Compound	Space group	Functional	Net moment per formula unit [μB]
Sc3AsTe3	I4_132, no. 214	r2SCAN+rVV10	0.00